DFT results

1. AgMnO2 in C2/m, No. 12: HISS (remark: not the ground state) total magnetic moment per formula unit 4.0 μB
2. SrV4O8 in C2/m, No. 12: PBE+U total magnetic moment per formula unit 2.00 μB